- tetragonal BaMoSe4 in #88: r2SCAN meta-GGA magnetic moment 0.00 μB per atom
- rhombohedral Ag2TeBr6 in #148: rev-vdW-DF2 (remark: without LO-TO splitting) highest zone-center phonon 177 cm⁻¹